| Formula | Symmetry | Functional | Result |
|---|---|---|---|
| orthorhombic La₂FeCo₃ | Cmcm, orthorhombic | r2SCAN | G 27.5 GPa; modulus of elasticity 72.7 GPa; Poisson's ratio (μ) 0.32; theoretical density 8.06 g/cm³; bulk modulus 67.7 GPa; universal anisotropy index A^U 0.65 |
| monoclinic Y₂CoCrO₆ | P2₁/c, monoclinic | r2SCAN+U and HSE06 | optical dielectric constant 5.05; ionic dielectric constant ε_ion 9.98; index of refraction 2.25; refractive index anisotropy (Δn) 0.038; below-bandgap Fresnel reflectance 0.147; α_el 14.6 Å³ per formula unit |